Computed values

| Crystal | Symmetry | Theory | Absorption cross section per unit volume of a small sphere in water from 400 to 700 nm [μm²/μm³] | Absorption cross section per unit volume of a small sphere in water from 700 to 1350 nm [μm²/μm³] |
|---|---|---|---|---|
| Ca₂Au₄ZnAl₃ | No. 115 | r2SCAN | 22 | 3.8 |
| V₄Mn₅Si | No. 123 | r2SCAN | 10 | 5.3 |
| YSc2In9 | P4/mmm | r2SCAN | 14 | 3.4 |
| La₄Cu₂Ag₅ | No. 10 | r2SCAN | 27 | 5.8 |
| LaCuAl3 | I-4m2 | r2SCAN | 13 | 4.9 |
| Sr₂ScPt₄Sn₃ | No. 115 | r2SCAN | 22 | 8.2 |
| Sr₂Pd₄Sn₃As | No. 115 | r2SCAN | 35 | 4.1 |
| Y₄SnCSb | No. 63 | r2SCAN | 14 | 7.7 |